Simulation summary

At the MACE-MPA-0+D3(BJ) (machine-learned potential) level, PbCl4 [C2/c] shows a cell volume (20 atoms) of 606.5 Å³ and a volume per atom of 30.32 Å³.